compound & space group & system & theory & remark & result \\
\hline
Ca2 Ni3 & Immm & - & r2SCAN & - & absorptive part of the interband relative permittivity at 3 eV 9.2; absorptive part of the interband relative permittivity at 5 eV 4.8 \\
CaRu4Sn6 & I-42m & - & r2SCAN & - & NN Ru–Sn separation 2.57 Å; NN Ca–Ru separation 3.34 Å \\
LuFe2ScO6 & P3 & temperature: 300, mass of: Sc, mass: 175.0 & Boltzmann equation in r2SCAN, with Sc's mass set to 175 & without scattering by spins & orientation-averaged phonon thermal conductivity at 300 K from the Boltzmann transport equation using r²SCAN and a modified mass for one element 7.62 W/mK; lattice thermal conductivity along the most conductive direction at 300 K (BTE, r2SCAN, atomic mass of one element changed) 7.86 W/mK; minimum over directions of the lattice thermal conductivity κ$_{l}$ at 300 K from r2SCAN Boltzmann transport with mass substitution on one element 7.14 W/mK; κ$_{L}$,max/κ$_{L}$,min at 300 K (r²SCAN, BTE, mass of one element modified) 1.10; orientationally averaged lattice thermal conductivity κ$_{l}$ at 300 K with monoisotopic elements and mass substitution on one species (Peierls–Boltzmann equation, r2SCAN) 7.63 W/mK; r2SCAN phonon thermal conductivity in the a direction at 300 K from Boltzmann transport theory with one element's mass artificially altered 7.86 W/mK \\
cubic perovskite SrNbO$_{3}$ & Pm$\bar{3}$m & - & r2SCAN & - & frequency-pressure slope of the highest phonon mode 8.2 cm-1/GPa; Grüneisen parameter of the highest-frequency mode 2.55; smallest Gruneisen parameter of phonon modes at 50 cm-1 and above 0.34; bulk modulus (K) 189 GPa \\
Ba3 Ca1 O9 Ru2 & P6$_{3}$/mmc & - & r2SCAN & - & theoretical density 6.01 g cm⁻³ \\
Ca1 N2 Sr1 Zn1 & I4mm & - & r2SCAN & - & Raman shift of the strongest line 653 cm^-1; area percentage of the strongest Raman peak 33; scattering efficiency per unit path length and solid angle of the strongest Raman peak 540 ×10⁻⁹ per cm per sr; Raman efficiency summed over all modes 1700 ×10⁻⁹ per cm per sr; directionally averaged high-frequency permittivity 5.70 \\
La2 Mg1 O6 Ru1 & R$\bar{3}$ & - & r2SCAN + spin-orbit coupling & - & MAE density -5.35 MJ/m³; MAE -4.1 meV per magnetic atom; spin magnetization μ₀M 0.19 T \\
Mg1 Na2 O4 Si1 & Pc & - & r2SCAN & - & elastic modulus c$_{46}$ 0.1 GPa \\
Al1 Ca1 Ga1 Se4 & Ama2 & - & MACE-MPA-0 (machine-learned potential) & - & lowest q = 0 optical phonon frequency ν$_{opt}$ (minus sign if imaginary) 31.34 cm^-1 \\
C$_{24}$H$_{20}$BCs & I$\bar{4}$2m & - & r2SCAN+rVV10 & - & splitting of the top two valence bands 0.00 eV \\
O4 Se8 Sm7 V1 & Pbam & - & r2SCAN & - & effective density of states in the valence band at 300 K 5.6e+20 cm^-3; valence-band separation E$_{v1}$ − E$_{v2}$ within the VBM spin channel 0.00 eV; energy distance to the opposite-spin VBM 0.73 eV \\
Ag2 Cu1 Se4 Sn1 & I$\bar{4}$ & - & LDA & doubtful: it includes the strain energy of another functional's geometry & ΔH$_{f}$ -0.16 eV per atom \\